Calculated properties

[DFT (r2SCAN)] BiNi9TeS8 (P4/mmm) (remark: With all its spins parallel, the crystal lies 4.4 meV per spin above this order in r2SCAN, which is far less than in the model. So its spins don't follow the model, and none of these values can be relied on): antiferromagnetic-to-paramagnetic transition temperature = 137 K, mean-field transition temperature TMF = 185 K, Weiss constant θ = -158 K, magnon bandwidth = 209 meV, maximum magnon velocity v_max = 72 km/s